Computed values

Within r2SCAN meta-GGA, BaPd2Sn2 (C2/m) is found to have a field gradient Vzz (Ba) of -8.19 ×10²¹ V/m², a field gradient's asymmetry (Ba) of 0.39, a quadrupole coupling size (Ba) of 46.7 MHz, a highest NQR line (Ba) of 23.9 MHz, a field gradient Vzz (Pd) of 6.04 ×10²¹ V/m² and a field gradient's asymmetry (Pd) of 0.55.
Within r2SCAN meta-GGA, orthorhombic MgGaON (Pca2₁, no. 29) is found to have an electrons per atom (filled shells, Ga 4s) of 0.7, a band centre from the valence band top (filled shells, Ga 4s) of -6.68 eV, an electrons per atom (filled shells, Ga 4p) of 1.0, a band centre from the valence band top (filled shells, Ga 4p) of -3.60 eV, an electrons per atom (filled shells, O 2p) of 5.3 and a band centre from the valence band top (filled shells, O 2p) of -3.22 eV.
Within rSCAN, cubic TaMoW₂ (Fm3̄m, no. 225) (remark: doubtful) is found to have a density of states within about 0.2 eV of the Fermi level of 0.368 states/eV per atom.
demicheleite-(Cl) (BiSCl) (Pnma) was studied in HSE06 hybrid DFT, where its calculated band gap equals 2.56 eV. In the lab, it shows a band gap of 1.89 eV (SbSI type).
tetragonal BaCa₂Ti₂H₁₄ (I4/mmm, no. 139) (at a temperature of 300 K) was studied in r2SCAN meta-GGA, where its lattice thermal conductivity (a) equals 7.9 W/(m K), its lattice thermal conductivity (b) equals 7.9 W/(m K) and its lattice thermal conductivity (c) equals 8.0 W/(m K).
Ta₂AlC MAX phase (P6₃/mmc, no. 194) was studied in PBEsol + spin-orbit coupling, where its phonon-limited resistivity at 300 K equals 16.0 μΩ cm. As measured, it has a resistivity of 23 μΩ cm (273 K).
orthorhombic Nb₅Al₃ (Cmmm, no. 65) (constrained to the Nb₅In₃ lattice) was studied in HSE06 hybrid DFT, where its lowest optical phonon at the zone centre (negative if imaginary) equals 112.6 cm⁻¹.
monoclinic Lu₂NBr₃ (C2/m, no. 12) was studied in r²SCAN+rVV10 shifted to the HSE06 gap, where its refractive index at 589 nm (at 21° from a) equals 2.11, its refractive index at 589 nm (along b) equals 2.14 and its refractive index at 589 nm (at 54° from c) equals 2.19.
SrSiO₃ (101̄) (C2/c) grown on GeTe (111) (Fm3̄m) was studied in r²SCAN+rVV10, where its work of separation equals 0.46 J/m², its shortest distance across equals 1.97 Å and its interface dipole equals -0.70 eV.
Within DFT (PBEsol), trigonal MgPd₃Ag₂ (P3̄m1, no. 164) is found to have a lowest optical phonon at the zone centre (negative if imaginary) of 89.14 cm⁻¹.
Within PET-OMat-S (machine-learned potential), gallium on the boron site (GaB) in hexagonal Rh₆BSn₄ (P6₃/mmc, no. 194) (1 of 4 replaced) is found to have a substitution energy of 1.56 eV.
monoclinic Zn₄Ni₅Te₃O₁₈ (C2/c, no. 15) was studied in r²SCAN+U, where its mean Bader charge (Zn) equals 1.37 e, its mean Bader charge (Ni) equals 1.36 e, its mean Bader charge (Te) equals 3.40 e and its mean Bader charge (O) equals -1.25 e.
Within r2SCAN meta-GGA, orthorhombic Zr₃S (Cmcm, no. 63) is found to have a volume of 19.6 Å³/atom.
Within r²SCAN+rVV10, triclinic CuSn(NH₃)₂(OH)₆ (P1̄, no. 2) is found to have a rms displacement along one axis at 0 K (N) of 0.071 Å, a rms displacement along one axis at 0 K (H) of 0.140 Å, a rms displacement along one axis at 0 K (Cu) of 0.048 Å, a rms displacement along one axis at 0 K (Sn) of 0.036 Å and a rms displacement along one axis at 0 K (O) of 0.065 Å.
Within r²SCAN with HSE06 band edges, Be on B's site in CaSn(BO3)2 (R-3) (in the growth that favours it most) is found to have a formation energy with Fermi level in mid gap of 1.01 eV.
Na2CuAs (Cmcm) was studied in HSE06 + spin-orbit coupling, where its undoped Seebeck coefficient (600 K) equals -436 μV/K and its undoped Seebeck coefficient (900 K) equals -349 μV/K.
Within r2SCAN meta-GGA, LaTaSi (P4/nmm) is found to have a cohesive energy with spin-orbit coupling of 5.91 eV/atom.
orthorhombic CoAsS (Pmn2₁, no. 31) was studied in HSE06 + spin-orbit coupling, where its mean electron mass equals 0.81 m_e.
Ca3TaTi2O9 (P-3m1) was studied in r2SCAN meta-GGA, where its volume equals 12.0 Å³/atom.
Within r2SCAN meta-GGA, rhombohedral Sr₂AuN (R3m, no. 160) is found to have a hole mass (in the ab plane) of 8.0 m_e and a hole mass (along c) of 9.3 m_e.
La5CuS8 (I-4) was studied in r²SCAN shifted to the HSE06 gap, where its refractive index at long wavelengths equals 2.60, its electronic permittivity equals 6.78, its refractive index at 589 nm equals 2.79, its birefringence at long wavelengths equals 0.032, its birefringence at 589 nm equals 0.061 and its onset of direct absorption at 1 per μm equals 2.58 eV.
Within HSE06 hybrid DFT, selenium on the tellurium site (SeTe) (site 3 of 3) in triclinic SnGe₅S₃Te₃ (P1, no. 1) (1 of 12 replaced) is found to have a calculated widest gap near the Fermi level of 0.624 eV and a calculated gap between filled and empty levels of 0.624 eV.
Within r2SCAN meta-GGA, orthorhombic Fe₆Ni₅Pd (Cmmm, no. 65) is found to have a field gradient Vzz (Pd) of -0.57 ×10²¹ V/m², a field gradient's asymmetry (Pd) of 0.01, a quadrupole coupling size (Pd) of 9.08 MHz and a highest NQR line (Pd) of 2.73 MHz.
Within rev-vdW-DF2, 1T-NbSe₂ (P3̄m1, no. 164) is found to have a net moment of 0.00 μB/atom.
Within r²SCAN+rVV10 with HSE06 band edges, the Ga₂O₃ (100) (C2/m)/GaN (110) (F4̄3m) interface is found to have a valence offset (film less substrate) of -1.48 eV and a conduction offset (film less substrate) of -0.32 eV. Experimentally, the interface of Ga2O3 with GaN has a conduction band offset of 0.1 eV (in size, 298 K, beta-Ga2O3 formed by thermal oxidation of GaN). Experimentally, the interface of GaN with Ga2O3 has a valence band offset of 0.9 eV (GaN's edge is the higher, anodic oxidation, P-F plot).
HfZrMn4 (F-43m) was studied in HSE06 hybrid DFT (remark: doubtful), where its lowest optical phonon at the zone centre (negative if imaginary) equals 98.81 cm⁻¹.
tetragonal Ti₂Ni₉Ge (P4/mmm, no. 123) was studied in r2SCAN meta-GGA, where its interband ε2 (3 eV) equals 18 and its interband ε2 (5 eV) equals 7.5.
tetragonal Sr₂Au₂Bi (P4/mbm, no. 127) was studied in HSEsol, where its density of states within about 0.2 eV of the Fermi level equals 0.448 states/eV per atom and its energy relative to the Cmmm structure equals 79.19 meV/atom.
Within r²SCAN shifted to the HSE06 gap, Na3BiPu2S6 (C2/m) is found to have a refractive index at 589 nm (perpendicular to the ab plane) of 2.22, a refractive index at 589 nm (at 29° from b) of 2.44 and a refractive index at 589 nm (at 29° from a) of 2.46.
Within HSE06 hybrid DFT, interstitial F in amorphous SrTiO3 (mean over sites) (remark: this method failed its lab check; a learned potential made the glass) is found to have a transition level above valence band (0/-1) of 1.09 eV and a transition level below conduction band (0/-1) of 3.72 eV.
Within r²SCAN with HSE06 band edges, an aluminum-on-cadmium antisite (AlCd) in tetragonal AgCd₂AlO₄ (I4̄2m, no. 121) (remark: further charges may be stable) is found to have a transition level above valence band (+1/0) of 1.34 eV and a transition level below conduction band (+1/0) of 0.02 eV.
tetragonal Y₃Pt₁₂Sn (P4/mmm, no. 123) was studied in r2SCAN meta-GGA, where its nearest neighbours (Pt–Pt) equals 2.83 Å, its nearest neighbours (Pt–Sn) equals 2.83 Å and its nearest neighbours (Y–Pt) equals 2.88 Å.